Computed values

The XPS O 1s signal of TaVO5 in Pnma was studied in HSE, where its binding energy from the valence band top equals 526.66 eV.

Within r²SCAN, the Ba 3d core level of Ba4Zr3TiO12 in P4/mmm (reference: barium, in space group 229) is found to have a binding energy from the valence band top of 777.91 eV, a binding energy shift of -2.59 eV, an initial state part of the shift of -4.38 eV and a screening part of the shift of 1.79 eV.

The O 1s core level of Gd2Mo2O7 in I41/a was studied in r²SCAN+U, where its binding energy from the valence band top equals 529.35 eV.

Within r²SCAN, the Se 3d core level of GeSe2 in Fdd2 (reference: 2H-NbSe2, in space group 194) is found to have a binding energy from the valence band top of 53.45 eV, a binding energy shift of 0.35 eV, an initial state part of the shift of -0.34 eV and a screening part of the shift of 0.69 eV.